crystal & space group & functional & net moment per formula unit [μB] \\
\hline
MgPd2PtAl2 & Pmc21 & r2SCAN & 0.00 \\